Calculated properties

YHTe (space group P-6m2), temperature: 600, doping: 20 by scattering in proportion to the density of states in r²SCAN with spin-orbit coupling → thermoelectric power for 10²⁰ electrons/cm³ at 600 K assuming a relaxation time inversely proportional to the density of states -168 μV K⁻¹, thermopower at p = 10²⁰ cm⁻³ and T = 600 K with a scattering rate proportional to the density of states 30 μV K⁻¹